Simulation summary

Task: estimate the r²SCAN result for RuSn2 [I4/mcm].
Answer: superconducting gap 0.11 meV, London penetration depth 43 nm, coherence length 850 nm, Sommerfeld coefficient with phonon enhancement 5.6 mJ/(K² mol of formula units), states of both spins at Fermi level 0.53 per eV per atom and plasma energy 5.5 eV

Q: What does r²SCAN give for orthorhombic SrPdSn6 [Amm2]?
A: The bulk modulus is 45 GPa.

Task: estimate the r²SCAN result for tetragonal LaNiGe3 [I4mm].
Answer: bulk modulus 99 GPa

Task: estimate the r2SCAN+U result for monoclinic V3Si2O8 [Pc].
Answer: electrons per atom (filled shells, V 3d) 3.2, band centre from the valence band top (filled shells, V 3d) -2.42 eV, electrons per atom (filled shells, Si 3p) 0.9, band centre from the valence band top (filled shells, Si 3p) -6.90 eV, electrons per atom (filled shells, O 2p) 5.1 and band centre from the valence band top (filled shells, O 2p) -5.31 eV

Task: estimate the r2SCAN+rVV10 result for monoclinic La6SbSe5 [C2/m] (remark: metallic, and in good metals electrons carry most of the heat).
Answer: bulk over shear modulus 1.98, longitudinal sound speed 4.33 km/s, transverse sound speed 2.38 km/s, mean sound speed 2.65 km/s, Debye temperature 257 K and minimum lattice thermal conductivity 0.53 W/(m K)

Q: What does r²SCAN give for Cs2Y2MgZnSe6 [Amm2]?
A: The static dielectric constant is 10.6.

Q: What does r²SCAN give for CsCl-type PrHg?
A: The shear modulus is 18.4 GPa, the Young's modulus is 50.1 GPa, the Poisson ratio is 0.36, the density is 9.99 g/cm³, the hydrostatic bulk modulus is 60.8 GPa and the universal anisotropy index is 0.37.

Q: What does r2SCAN+U give for triclinic K2NiPd3F12 [P1]?
A: The mean Bader charge (K) is 0.93 e, the mean Bader charge (Ni) is 1.53 e, the mean Bader charge (Pd) is 1.52 e and the mean Bader charge (F) is -0.66 e.